DFT results

crystal & space group & case & theory & remark & surface formation energy [J m⁻²] \\
\hline
BaCl$_{2}$O$_{6}$(010) surface & Fdd2 & - & DFT (r2SCAN) & - & 0.24 \\
Au$_{2}$MgO$_{4}$(100) surface & P2$_{1}$/c & - & DFT (r2SCAN) & may be polar & 1.37 \\
Ni$_{12}$Si(110) surface & Im$\bar{3}$ & - & DFT (r2SCAN) & - & 2.27 \\
CuHfGeSi(101) surface & P4/nmm & 10.3 Å film & DFT (LDA) & doubtful: it includes the strain energy of another functional's geometry & 2.03 \\
HfTeO$_{5}$(11$\bar{2}$) surface & C2/c & - & r²SCAN+rVV10 & - & 1.14 \\
SnCd$_{14}$Te$_{16}$(110) surface & Cm & - & r²SCAN+rVV10 & may be polar & 0.40 \\
SrSmAl3O7 & Cmm2 & (021) surface & DFT (r2SCAN) & may be polar & 1.57 \\
pyrochlore Hf$_{2}$La$_{2}$O$_{7}$(111) surface & - & - & DFT (r2SCAN) & may be polar & 1.56 \\
Fe2Ti2O7 & C2/m & (11-1) surface & r²SCAN+U & - & 1.06 \\
Pd$_{3}$RaP$_{2}$(11$\bar{1}$) surface & C2/m & - & DFT (r2SCAN) & - & 0.73 \\
FeCuO$_{3}$(10$\bar{1}$1) surface & R$\bar{3}$ & top layer O, then Cu, O and Fe & r²SCAN+U & - & 1.50 \\
Pt$_{4}$Co(110) surface & I4/m & 8.6 Å film & MEAM (force field) & - & 2.62 \\
Tb3GaC & Pm-3m & (110) surface & DFT (r2SCAN) & - & 1.19 \\
L12 MgAg3 & Pm-3m & (110) surface, ending in half a plane of Ag over MgAg & DFT (r2SCAN) & - & 1.09 \\
FeS2 & I-42d & (001) surface & r²SCAN+rVV10 & - & 0.13 \\
BiRb$_{3}$Se$_{3}$(110) surface & P2$_{1}$3 & top layer Se, then Rb & r²SCAN+rVV10 & - & 0.30 \\